[r2SCAN] La3ScO6 (Cmc21): O 2p PDOS per atom integrated over occupied states = 4.8, occupied O 2p band center relative to the valence band maximum = -1.22 eV